r2SCAN + spin-orbit coupling run on Co₉Ti₂Y [R3̄m, #166] finished: magnetocrystalline anisotropy energy per unit volume = 2.03 MJ/m³, MAE = 0.18 meV per magnetic atom, magnetic anisotropy field HK = 6.0 T, magnetic hardness parameter κ = 1.89, upper limit of the energy product = 143 kJ/m³, total spin magnetisation (μ₀M_spin) = 0.85 T
r2SCAN + spin-orbit coupling run on SnZrMn₂O₆ [R3, #146] finished: magnetocrystalline anisotropy energy per unit volume = -0.059 MJ/m³, MAE = -0.022 meV per magnetic atom
r2SCAN + spin-orbit coupling run on triiron tetraselenide [C2/m, #12] finished: magnetocrystalline anisotropy energy per unit volume = 0.65 MJ/m³, MAE = 0.19 meV per magnetic atom
r2SCAN + spin-orbit coupling run on FeNaN [P2₁/c, #14] finished: magnetocrystalline anisotropy energy per unit volume = 0.22 MJ/m³, MAE = 0.059 meV per magnetic atom
r2SCAN + spin-orbit coupling run on Zn₃VHf₄ [P4/mmm, #123] finished: magnetocrystalline anisotropy energy per unit volume = 2.91 MJ/m³, MAE = 2.6 meV per magnetic atom
r2SCAN + spin-orbit coupling run on MnRhGa2 [P4/mmm] finished: magnetocrystalline anisotropy energy per unit volume = 0.86 MJ/m³, MAE = 0.30 meV per magnetic atom, magnetic anisotropy field HK = 3.6 T, magnetic hardness parameter κ = 1.75, upper limit of the energy product = 70 kJ/m³, total spin magnetisation (μ₀M_spin) = 0.60 T
r2SCAN + spin-orbit coupling run on Fe4GaGe3 [R3] finished: magnetocrystalline anisotropy energy per unit volume = 0.50 MJ/m³, MAE = 0.081 meV per magnetic atom, magnetic anisotropy field HK = 1.5 T, magnetic hardness parameter κ = 0.92, upper limit of the energy product = 147 kJ/m³, total spin magnetisation (μ₀M_spin) = 0.86 T
r2SCAN + spin-orbit coupling run on Ca2Mg2Ni15 [R-3m] finished: magnetocrystalline anisotropy energy per unit volume = 0.92 MJ/m³, MAE = 0.093 meV per magnetic atom, magnetic anisotropy field HK = 6.7 T, magnetic hardness parameter κ = 3.14, upper limit of the energy product = 23 kJ/m³, total spin magnetisation (μ₀M_spin) = 0.34 T